Computed values

| formula | space group | case | method | result |
|---|---|---|---|---|
| Cu2 O4 Sc1 Tl1 | #187 | superlattice period 2 + 2 | r²SCAN | density 6.540 g/cm³; average distance from each atom to its closest neighbor 1.919 angstrom; lattice constant a 3.331 angstrom; lattice parameter c 23.27 angstrom; average distance between Sc and its 6 nearest neighbours 2.156 angstrom; average distance between Tl and its 6 nearest neighbours 2.267 angstrom |
| Np1 Se4 Sr1 Tl2 | #10 | - | r2SCAN+rVV10 | m*_DOS (electrons) 3.1 m₀; conduction band effective density of states Nc at 300 K 1.4e+20 cm^-3; energy offset of the next same-spin conduction band 0.00 eV; mh 0.53 m₀; hole DOS effective mass 0.57 m₀; NV (300 K) 1.1e+19 cm^-3 |
| Ag2 Ga3 Zn6 | #2 | - | r²SCAN | volume-specific absorption cross-section σ_abs/V of a small sphere in H₂O (400–700 nm) 7.1 μm²/μm³; volume-specific absorption cross-section σ_abs/V of a small sphere in H₂O (700–1350 nm) 1.9 μm²/μm³ |
| CH5N7O3 | #15 | - | r2SCAN+rVV10 | V/N 9.1 Å³/atom |
| In1 Pd14 Rh1 | #38 | - | r²SCAN | net spin moment 0.33 μB/atom |
| iron thiogallate (FeGa2S4) | #82 | - | r2SCAN shifted to the HSE06 gap | index of refraction at 589 nm for light polarized perpendicular to the c-axis 2.30; refractive index for 589 nm light polarised parallel to the c-axis 2.27 |
| silicon ditelluride (SiTe2) | #122 | - | r2SCAN+rVV10 and r2SCAN | C11 40.0 GPa; C12 -0.6 GPa; C13 20.6 GPa; C33 30.6 GPa; C44 24.0 GPa; C66 8.5 GPa |
| Ce1 K3 La2 Se6 | #12 | - | r2SCAN+rVV10 shifted to the HSE06 gap | direct absorption edge (α = 1 μm⁻¹) 3.21 eV; theoretical optical absorption onset relative to Eg 0.24 eV; direct absorption edge (α = 10 μm⁻¹) 5.11 eV; direct contribution to the absorption coefficient at 589 nm 0.00 per μm; theoretical maximum power conversion efficiency of a 0.5 μm thick solar cell from direct absorption 1.1 % |
| Ga1 La2 Zn2 | #65 | - | r²SCAN | volume-specific absorption cross-section σ_abs/V of a small sphere in H₂O (400–700 nm) 19 μm²/μm³; volume-specific absorption cross-section σ_abs/V of a small sphere in H₂O (700–1350 nm) 5.4 μm²/μm³ |
| Ga6 Ni4 Sr1 | #187 | - | r²SCAN | modulus of elasticity in shear 54.2 GPa; Young's modulus E 140 GPa; Poisson's ratio σ 0.29; density 7.41 g/cm³; hydrostatic bulk modulus 112 GPa; universal elastic anisotropy (AU) 0.02 |
| Ba1 O6 Te1 Ti1 | #149 | - | r2SCAN shifted to the HSE06 gap | long-wavelength refractive index 1.90; high-frequency relative permittivity 3.60; index of refraction at 589 nm 1.94; birefringence Δn at long wavelengths 0.080; birefringence at 589 nm 0.091; Abbe value 31 |
| Ca1 Sr1 Te4 Y2 | #10 | - | r2SCAN+rVV10 | ΔEf -1.74 eV per atom |